Simulation summary

orthorhombic GaN2Y (space group Pna2_1, No. 33) by HSEsol → average volume per atom 14.0 A^3/atom